DFT-r2SCAN gives NaAgHfF6 [P-31c] a main component Vzz of the EFG tensor at Hf of 11.5 ×10²¹ V/m², a Hf-site field-gradient asymmetry parameter of 0.00, a Hf quadrupolar coupling constant CQ (absolute value) of 933 MHz, a highest ν_NQR(Hf) of 200 MHz, a main component Vzz of the EFG tensor at F of 3.58 ×10²¹ V/m² and a F-site field-gradient asymmetry parameter of 0.58.
DFT-r2SCAN gives Sr3WN4 [Pmn21] a main component Vzz of the EFG tensor at W of 18.7 ×10²¹ V/m² and a W-site field-gradient asymmetry parameter of 0.36.
DFT-r2SCAN gives BaPdZn2 [R-3m] a main component Vzz of the EFG tensor at Ba of -10.9 ×10²¹ V/m², a Ba-site field-gradient asymmetry parameter of 0.00, a Ba quadrupolar coupling constant CQ (absolute value) of 62.2 MHz, a highest ν_NQR(Ba) of 31.1 MHz, a main component Vzz of the EFG tensor at Pd of 5.98 ×10²¹ V/m² and a Pd-site field-gradient asymmetry parameter of 0.00.
DFT-r2SCAN gives Ba3LaCd4 [P4/mmm] a main component Vzz of the EFG tensor at La of 8.24 ×10²¹ V/m², a La-site field-gradient asymmetry parameter of 0.00, a La quadrupolar coupling constant CQ (absolute value) of 41.1 MHz and a highest ν_NQR(La) of 8.80 MHz.
DFT-r2SCAN predicts that YIrSi [P4/nmm] has a main component Vzz of the EFG tensor at Y of -3.94 ×10²¹ V/m², an Y-site field-gradient asymmetry parameter of 0.00, a main component Vzz of the EFG tensor at Si of -1.09 ×10²¹ V/m² and a Si-site field-gradient asymmetry parameter of 0.00.
DFT-r2SCAN gives Y6In2Al [P-62m] a main component Vzz of the EFG tensor at In of 17.1 ×10²¹ V/m², an In-site field-gradient asymmetry parameter of 0.00, an In quadrupolar coupling constant CQ (absolute value) of 320 MHz, a highest ν_NQR(In) of 53.3 MHz, a main component Vzz of the EFG tensor at Al of 0.54 ×10²¹ V/m² and an Al-site field-gradient asymmetry parameter of 0.00.
DFT-r2SCAN predicts that Pd2Pt7GaSb2 [Cmmm] has a main component Vzz of the EFG tensor at Pd of -8.27 ×10²¹ V/m², a Pd-site field-gradient asymmetry parameter of 0.51, a Pd quadrupolar coupling constant CQ (absolute value) of 132 MHz, a highest ν_NQR(Pd) of 37.8 MHz, a main component Vzz of the EFG tensor at Ga of 1.32 ×10²¹ V/m² and a Ga-site field-gradient asymmetry parameter of 0.17.
DFT-r2SCAN gives SrCoIrAs2 [I-4m2] a main component Vzz of the EFG tensor at Sr of -2.43 ×10²¹ V/m², a Sr-site field-gradient asymmetry parameter of 0.03, a Sr quadrupolar coupling constant CQ (absolute value) of 17.9 MHz, a highest ν_NQR(Sr) of 2.99 MHz and a Co-site field-gradient asymmetry parameter of 0.02.
DFT-r2SCAN gives MoCrFe [R-3m] a main component Vzz of the EFG tensor at Fe of -3.21 ×10²¹ V/m² and a Fe-site field-gradient asymmetry parameter of 0.17.
r²SCAN+rVV10 gives In3ThI7 [Cm] a main component Vzz of the EFG tensor at Th of 7.38 ×10²¹ V/m², a Th-site field-gradient asymmetry parameter of 0.49, a Th quadrupolar coupling constant CQ (absolute value) of 555 MHz and a highest ν_NQR(Th) of 160 MHz.
r²SCAN+rVV10 gives CdSeCl [P2/m] a main component Vzz of the EFG tensor at Cd of 10.9 ×10²¹ V/m², a Cd-site field-gradient asymmetry parameter of 0.10, a main component Vzz of the EFG tensor at Se of 48.4 ×10²¹ V/m², a Se-site field-gradient asymmetry parameter of 0.19, a main component Vzz of the EFG tensor at Cl of -9.27 ×10²¹ V/m² and a Cl-site field-gradient asymmetry parameter of 0.19.
r²SCAN+rVV10 predicts that Nb2Te [P4/nmm] has a main component Vzz of the EFG tensor at Te of 0.92 ×10²¹ V/m² and a Te-site field-gradient asymmetry parameter of 0.00.
DFT-r2SCAN predicts that YScB4 [Immm] has a main component Vzz of the EFG tensor at B of 0.51 ×10²¹ V/m², a B-site field-gradient asymmetry parameter of 0.16, a B quadrupolar coupling constant CQ (absolute value) of 0.496 MHz and a highest ν_NQR(B) of 0.249 MHz.
r²SCAN+rVV10 predicts that LiAcCl4 [I41/a] has a main component Vzz of the EFG tensor at Cl of -4.65 ×10²¹ V/m², a Cl-site field-gradient asymmetry parameter of 0.03, a Cl quadrupolar coupling constant CQ (absolute value) of 9.18 MHz and a highest ν_NQR(Cl) of 4.59 MHz.
r²SCAN+rVV10 gives C14H12MnN2O4S [P-1] a main component Vzz of the EFG tensor at Mn of -3.63 ×10²¹ V/m², a Mn-site field-gradient asymmetry parameter of 0.06, a Mn quadrupolar coupling constant CQ (absolute value) of 29.0 MHz, a highest ν_NQR(Mn) of 8.68 MHz, a main component Vzz of the EFG tensor at S of -27.7 ×10²¹ V/m² and a S-site field-gradient asymmetry parameter of 0.59.
DFT-r2SCAN gives Ho2O2(CN2) [P-3m1] a main component Vzz of the EFG tensor at N of 1.53 ×10²¹ V/m², a N-site field-gradient asymmetry parameter of 0.00, a N quadrupolar coupling constant CQ (absolute value) of 0.755 MHz and a highest ν_NQR(N) of 0.567 MHz.
DFT-r2SCAN gives SrCuPuS3 [Cmcm] a main component Vzz of the EFG tensor at Sr of 2.78 ×10²¹ V/m², a Sr-site field-gradient asymmetry parameter of 0.95, a Sr quadrupolar coupling constant CQ (absolute value) of 20.5 MHz, a highest ν_NQR(Sr) of 3.15 MHz, a main component Vzz of the EFG tensor at Cu of -1.38 ×10²¹ V/m² and a Cu-site field-gradient asymmetry parameter of 0.71.
DFT-r2SCAN gives Hf2NbTe [P4/mmm] a main component Vzz of the EFG tensor at Hf of -12.0 ×10²¹ V/m², a Hf-site field-gradient asymmetry parameter of 0.00, a Hf quadrupolar coupling constant CQ (absolute value) of 976 MHz, a highest ν_NQR(Hf) of 209 MHz, a main component Vzz of the EFG tensor at Nb of 17.0 ×10²¹ V/m² and a Nb-site field-gradient asymmetry parameter of 0.00.
DFT-r2SCAN gives Fr3InGa8 [I-4m2] a main component Vzz of the EFG tensor at In of -2.93 ×10²¹ V/m², an In-site field-gradient asymmetry parameter of 0.00, an In quadrupolar coupling constant CQ (absolute value) of 54.6 MHz and a highest ν_NQR(In) of 9.11 MHz.
r²SCAN+rVV10 predicts that HgBrCl [P21/m] has a main component Vzz of the EFG tensor at Br of 41.6 ×10²¹ V/m², a Br-site field-gradient asymmetry parameter of 0.01, a Br quadrupolar coupling constant CQ (absolute value) of 310 MHz, a highest ν_NQR(Br) of 155 MHz, a main component Vzz of the EFG tensor at Cl of 17.6 ×10²¹ V/m² and a Cl-site field-gradient asymmetry parameter of 0.06.
r²SCAN+U+rVV10 predicts that Mn2AtCl3 [P-3m1] has a main component Vzz of the EFG tensor at At of 23.9 ×10²¹ V/m², an At-site field-gradient asymmetry parameter of 0.00, a main component Vzz of the EFG tensor at Cl of -3.25 ×10²¹ V/m², a Cl-site field-gradient asymmetry parameter of 0.63, a Cl quadrupolar coupling constant CQ (absolute value) of 6.41 MHz and a highest ν_NQR(Cl) of 3.41 MHz.
r²SCAN+U gives BaCo3V2O8(OH)2 [R-3m] a main component Vzz of the EFG tensor at H of 2.98 ×10²¹ V/m², a H-site field-gradient asymmetry parameter of 0.00, a H quadrupolar coupling constant CQ (absolute value) of 0.206 MHz and a highest ν_NQR(H) of 0.154 MHz.
r²SCAN+rVV10 gives LiSiH6I [P1] a main component Vzz of the EFG tensor at I of -12.2 ×10²¹ V/m², an I-site field-gradient asymmetry parameter of 0.15, an I quadrupolar coupling constant CQ (absolute value) of 203 MHz and a highest ν_NQR(I) of 60.6 MHz.
DFT-r2SCAN gives Mo2RuAl [Immm] a main component Vzz of the EFG tensor at Mo of 1.30 ×10²¹ V/m², a Mo-site field-gradient asymmetry parameter of 0.55, a Mo quadrupolar coupling constant CQ (absolute value) of 0.691 MHz, a highest ν_NQR(Mo) of 0.197 MHz, a main component Vzz of the EFG tensor at Ru of -6.62 ×10²¹ V/m² and a Ru-site field-gradient asymmetry parameter of 0.77.
DFT-r2SCAN predicts that Mg4In3Ga3 [I-43d] has a main component Vzz of the EFG tensor at Mg of 1.03 ×10²¹ V/m², a Mg-site field-gradient asymmetry parameter of 0.00, a Mg quadrupolar coupling constant CQ (absolute value) of 4.96 MHz, a highest ν_NQR(Mg) of 1.49 MHz, a main component Vzz of the EFG tensor at In of -5.58 ×10²¹ V/m² and an In-site field-gradient asymmetry parameter of 0.00.
r²SCAN+U predicts that Ba2LaTi3O9 [Cmmm] has a main component Vzz of the EFG tensor at Ba of -2.19 ×10²¹ V/m², a Ba-site field-gradient asymmetry parameter of 0.44, a Ba quadrupolar coupling constant CQ (absolute value) of 12.5 MHz, a highest ν_NQR(Ba) of 6.46 MHz, a main component Vzz of the EFG tensor at La of 5.33 ×10²¹ V/m² and a La-site field-gradient asymmetry parameter of 0.39.
r²SCAN+rVV10 predicts that K5BrCl4 [R-3m] has a main component Vzz of the EFG tensor at Br of 1.96 ×10²¹ V/m², a Br-site field-gradient asymmetry parameter of 0.00, a Br quadrupolar coupling constant CQ (absolute value) of 14.6 MHz and a highest ν_NQR(Br) of 7.32 MHz.
r²SCAN+rVV10 gives PbHgO [P4/nmm] a main component Vzz of the EFG tensor at Pb of -24.8 ×10²¹ V/m², a Pb-site field-gradient asymmetry parameter of 0.00, a main component Vzz of the EFG tensor at O of 0.07 ×10²¹ V/m², an O-site field-gradient asymmetry parameter of 0.00, an O quadrupolar coupling constant CQ (absolute value) of 0.041 MHz and a highest ν_NQR(O) of 0.012 MHz.
r²SCAN+rVV10 predicts that NaInPaBr6 [P-31c] has a main component Vzz of the EFG tensor at Na of 0.057 ×10²¹ V/m², a Na-site field-gradient asymmetry parameter of 0.00, a Na quadrupolar coupling constant CQ (absolute value) of 0.144 MHz, a highest ν_NQR(Na) of 0.072 MHz, a main component Vzz of the EFG tensor at In of 0.43 ×10²¹ V/m² and an In-site field-gradient asymmetry parameter of 0.00.
DFT-r2SCAN predicts that cadmium monoxide [Pm-3n] has a main component Vzz of the EFG tensor at Cd of -9.84 ×10²¹ V/m², a Cd-site field-gradient asymmetry parameter of 0.00, a main component Vzz of the EFG tensor at O of 2.29 ×10²¹ V/m², an O-site field-gradient asymmetry parameter of 0.00, an O quadrupolar coupling constant CQ (absolute value) of 1.42 MHz and a highest ν_NQR(O) of 0.425 MHz.
r²SCAN+U predicts that type-a potassium trifluorocuprate(II) has a main component Vzz of the EFG tensor at K of -0.089 ×10²¹ V/m², a K-site field-gradient asymmetry parameter of 0.00, a K quadrupolar coupling constant CQ (absolute value) of 0.129 MHz, a highest ν_NQR(K) of 0.065 MHz, a main component Vzz of the EFG tensor at Cu of -21.9 ×10²¹ V/m² and a Cu-site field-gradient asymmetry parameter of 0.55.
DFT-r2SCAN predicts that Fe3CoAl4 [P4/mmm] has a main component Vzz of the EFG tensor at Co of 3.81 ×10²¹ V/m², a Co-site field-gradient asymmetry parameter of 0.00, a Co quadrupolar coupling constant CQ (absolute value) of 38.7 MHz and a highest ν_NQR(Co) of 8.30 MHz.